compound & space group & lab value & theory & result \\
\hline
Cs5Al2F11 & #99 & - & HSE06 hybrid DFT & computed smallest direct gap 6.44 eV \\
cadmoselite (CdSe) & - & band gap 1.74 eV (300 K), density 5.6738 g/cm³ (wurtzite, 298 K, X-ray density) & HSEsol & computed smallest direct gap 1.48 eV; calculated density 5.68 g cm⁻³; signed distance to the hull of all other phases (positive above) -396 meV per atom \\
PbCu2SiS4 & I-42m & - & HSE06 hybrid DFT & computed smallest direct gap 2.37 eV \\
Tl2NiMnCl6 & #123 & - & r²SCAN+U+rVV10 & computed smallest direct gap 2.70 eV \\
MnCrF4 & #2 & - & r²SCAN+U & computed smallest direct gap 1.69 eV \\
VO2F & #14 & - & HSE06 hybrid DFT & computed smallest direct gap 3.07 eV \\
Na2BeI4 & #62 & - & HSE06 hybrid DFT & computed smallest direct gap 5.11 eV; computed E_gap with SO coupling 4.75 eV \\
GeHPO3·H2O & #1 & - & r2SCAN meta-GGA & computed smallest direct gap 5.10 eV \\